First-principles data

r2SCAN run on PdGe2 (space group Fm-3m), (111) surface, ending in Ge over Pd finished: specific surface energy = 0.67 J m-2
r2SCAN run on CdZn5S4Te2 (space group R3) finished: bulk modulus B0 = 64 GPa
mBEEF run on AgCsTe₂Zn (space group I4̄m2) finished: average volume per atom = 33.0 A^3/atom
r2SCAN run on Y5PtZn4 (space group P4/mmm) finished: G-modulus = 38.8 GPa, Young's modulus E = 99.0 GPa, lateral contraction ratio ν = 0.27, mass density = 6.71 g/cm³, modulus of hydrostatic compression = 72.8 GPa, universal elastic anisotropy index = 0.26
r2SCAN run on amorphous Ta40W40Si10C10 (remark: a learned potential made the glass; this method failed its lab check) finished: total thermal conductivity λ at T = 100 K = 1.81 W/m·K, total thermal conductivity λ at T = 150 K = 2.55 W/m·K, total thermal conductivity λ at T = 200 K = 3.28 W/m·K, total thermal conductivity λ at T = 250 K = 4.00 W/m·K, total thermal conductivity λ at T = 400 K = 6.18 W/m·K, total thermal conductivity λ at T = 500 K = 7.65 W/m·K
HSE06 run on tin tungstate (space group P2₁3) finished: calculated min. direct gap = 4.98 eV, calculated band gap with SOC = 4.78 eV, mass density = 5.56 g/cm³, decomposition energy ΔEd (compound minus competing phases) = -1 meV per atom [expt.: band gap = 2.7 eV (β (cubic), direct, approximate)]
r2SCAN run on CdK₂O₆Se₂ (space group R3̄m) finished: Fröhlich α (electrons) = 3.62, stabilisation energy of the electron polaron = 144 meV, electron polaron effective mass = 1.7 mₑ, hole–LO-phonon Fröhlich coupling αh = 13.3, ⟨ħω_LO⟩ = 38 meV
r2SCAN run on copper germanide (space group P6₃/mmc) finished: G-modulus = 49.2 GPa, Young's modulus E = 133 GPa